Simulation summary

Task: estimate the DFT (PBEsol) result for Sr2La2Ag2Se5S (space group C2/m).
Answer: longitudinal speed of sound in a polycrystal 3.718 km/s, transverse speed of sound in a polycrystal 2.011 km/s and elastic Debye temperature 224.3 K

Task: estimate the MACE-MPA-0 (machine-learned potential) result for Mn₃Ge (space group Pm3̄n).
Answer: longitudinal speed of sound in a polycrystal 4.968 km/s, transverse speed of sound in a polycrystal 2.724 km/s and elastic Debye temperature 392.6 K

Task: estimate the DFT (PBEsol) result for RhCo3Ni2 (space group Amm2).
Answer: longitudinal speed of sound in a polycrystal 6.241 km/s, transverse speed of sound in a polycrystal 3.337 km/s and elastic Debye temperature 498.0 K

Q: What does DFT (PBEsol) give for Ba2SrLaO4 (space group C2/m)?
A: The longitudinal speed of sound in a polycrystal is 4.994 km/s, the transverse speed of sound in a polycrystal is 2.769 km/s and the elastic Debye temperature is 348.0 K.

Q: What does EAM (force field) give for half-Heusler ZrPdPb (space group F-43m)?
A: The longitudinal speed of sound in a polycrystal is 3.358 km/s, the transverse speed of sound in a polycrystal is 1.048 km/s and the elastic Debye temperature is 120.2 K.

Q: What does MACE-MPA-0 (machine-learned potential) give for Al3SiCP2N (space group Cm)?
A: The longitudinal speed of sound in a polycrystal is 8.100 km/s, the transverse speed of sound in a polycrystal is 4.329 km/s and the elastic Debye temperature is 584.8 K.

Task: estimate the PET-OMat-S (machine-learned potential) result for La₆YSe₈ (space group Fm3̄m).
Answer: longitudinal speed of sound in a polycrystal 4.107 km/s, transverse speed of sound in a polycrystal 2.265 km/s and elastic Debye temperature 242.3 K

Q: What does DFT (PBEsol) give for CsCl-type IrGa (space group Pm3̄m)?
A: The longitudinal speed of sound in a polycrystal is 4.494 km/s, the transverse speed of sound in a polycrystal is 1.867 km/s and the elastic Debye temperature is 262.1 K.

Task: estimate the DFT (PBEsol) result for Au₄CoGa (space group Cmmm).
Answer: longitudinal speed of sound in a polycrystal 3.479 km/s, transverse speed of sound in a polycrystal 1.288 km/s and elastic Debye temperature 174.5 K

Task: estimate the DFT (PBEsol) result for InSn3C3N (space group Pm).
Answer: longitudinal speed of sound in a polycrystal 5.942 km/s, transverse speed of sound in a polycrystal 3.420 km/s and elastic Debye temperature 450.6 K

Task: estimate the DFT (PBEsol) result for Hf₂Co₃Al (space group Cmmm).
Answer: longitudinal speed of sound in a polycrystal 4.942 km/s, transverse speed of sound in a polycrystal 2.598 km/s and elastic Debye temperature 358.8 K

Task: estimate the MACE-MPA-0 (machine-learned potential) result for SrCaAl₄O₈ (space group F4̄3m).
Answer: longitudinal speed of sound in a polycrystal 7.696 km/s, transverse speed of sound in a polycrystal 3.558 km/s and elastic Debye temperature 528.0 K

Q: What does PET-OMAD-S (machine-learned potential) give for copper thiophosphate (space group P4̄3m)?
A: The longitudinal speed of sound in a polycrystal is 5.657 km/s, the transverse speed of sound in a polycrystal is 2.781 km/s and the elastic Debye temperature is 363.4 K.

Q: What does r2SCAN meta-GGA give for ScSb (space group P63/mmc) (started as NiAs type)?
A: The longitudinal speed of sound in a polycrystal is 4.913 km/s, the transverse speed of sound in a polycrystal is 2.862 km/s and the elastic Debye temperature is 319.1 K.

Task: estimate the PET-OMat-S (machine-learned potential) result for MgScCuZn (space group F4̄3m).
Answer: longitudinal speed of sound in a polycrystal 5.049 km/s, transverse speed of sound in a polycrystal 2.789 km/s and elastic Debye temperature 359.7 K

Q: What does PET-OMat-S (machine-learned potential) give for Al₃InPAsSb₂ (space group Amm2)?
A: The longitudinal speed of sound in a polycrystal is 4.764 km/s, the transverse speed of sound in a polycrystal is 2.680 km/s and the elastic Debye temperature is 294.7 K.

Task: estimate the GFN1-xTB (tight binding) result for Pd₇Zn (space group Fm3̄m).
Answer: longitudinal speed of sound in a polycrystal 3.621 km/s, transverse speed of sound in a polycrystal 1.081 km/s and elastic Debye temperature 146.7 K